Simulation summary

Al1 Co2 Si2 in #164 / HSE12s / volume of the unit cell (5 atoms): 58.41 Å³ / volume per atom: 11.68 Å³
W in Im-3m / PBEsol / cell volume V: 31.44 Å³ / number of atoms in the cell: 2
Al3 Nb1 Ru3 Ti1 in #25 / PET-OMat-S (machine-learned potential) / conventional cell volume (Z = 1): 120.2 Å³
Cr1 O4 V2 in #109 / r²SCAN / unit cell volume: 269.9 Å³ / number of atoms in the cell: 28 / volume per atom: 9.640 Å³
Ti4CuAl5 in P-6m2 / r²SCAN / cell volume: 158.5 Å³ / number of formula units Z: 1
Nb2 Te1 in #129 / rev-vdW-DF2 / conventional cell volume: 128.8 Å³ / number of atoms in the cell: 6
cotunnite-type plumbous bromide in #62 / r2SCAN+rVV10 / cell volume V: 363.5 Å³ / number of atoms in the cell: 12
ZrNi2Si2 in I4/mmm / LDA / volume of the conventional unit cell: 131.5 Å³ / number of formula units Z: 2